DFT results

r²SCAN run on KZn4Sb3O12 (No. 146) finished: powder d = 1.15 pm/V, largest d with pump and harmonic polarised alike = 1.67 pm/V, Miller ratio = 0.056 pm/V
r²SCAN run on barium tantalum nitride (BaTa2N4) (No. 9) finished: powder d = 7.70 pm/V, largest d with pump and harmonic polarised alike = 11.8 pm/V, Miller ratio = 0.105 pm/V
r²SCAN run on KNbF6 (P42/mcm) finished: powder d = 0.00 pm/V, largest d with pump and harmonic polarised alike = 0.00 pm/V
r²SCAN run on majindeite (Mg2Mo3O8) finished: powder d = 14.0 pm/V, largest d with pump and harmonic polarised alike = 28.0 pm/V, Miller ratio = 0.061 pm/V
r²SCAN run on CaLaPTe (No. 160) finished: powder d = 11.1 pm/V, largest d with pump and harmonic polarised alike = 23.1 pm/V, Miller ratio = 0.028 pm/V
r²SCAN run on SrCl2·6H2O (P321) finished: powder d = 0.17 pm/V, largest d with pump and harmonic polarised alike = 0.25 pm/V, Miller ratio = 0.066 pm/V
r²SCAN run on sodalite-type Sr4Al6O12S finished: powder d = 0.63 pm/V, largest d with pump and harmonic polarised alike = 0.86 pm/V, refractive index = 1.636, Miller ratio = 0.133 pm/V
r²SCAN run on defect chalcopyrite cadmium selenogallate (No. 82) finished: powder d = 29.2 pm/V, largest d with pump and harmonic polarised alike = 39.8 pm/V, Miller ratio = 0.164 pm/V
r²SCAN run on lanthanum zirconium fluoride (LaZrF7) (No. 4) finished: powder d = 0.07 pm/V, largest d with pump and harmonic polarised alike = 0.12 pm/V, Miller ratio = 0.038 pm/V
r²SCAN run on KZn(BH4)3 (R3) finished: powder d = 0.49 pm/V, largest d with pump and harmonic polarised alike = 0.70 pm/V, Miller ratio = 0.247 pm/V
r²SCAN run on Lu3Y5O12 (P1) finished: powder d = 0.13 pm/V, largest d with pump and harmonic polarised alike = 0.19 pm/V, Miller ratio = 0.006 pm/V
r²SCAN run on ZnAl2TeSe3 (No. 1) finished: powder d = 16.9 pm/V, largest d with pump and harmonic polarised alike = 26.0 pm/V, Miller ratio = 0.124 pm/V
r²SCAN run on Pb2ZrTiO6 (R3m) finished: powder d = 8.37 pm/V, largest d with pump and harmonic polarised alike = 14.8 pm/V, Miller ratio = 0.063 pm/V
r²SCAN run on HfZrO4 (I41md) finished: powder d = 0.04 pm/V, largest d with pump and harmonic polarised alike = 0.05 pm/V, Miller ratio = 0.001 pm/V
r²SCAN run on AgBi2SbS6 (R3) finished: powder d = 37.5 pm/V, largest d with pump and harmonic polarised alike = 53.6 pm/V, Miller ratio = 0.038 pm/V
r²SCAN run on SmBS3 (No. 33) finished: powder d = 13.6 pm/V, largest d with pump and harmonic polarised alike = 20.4 pm/V, Miller ratio = 0.096 pm/V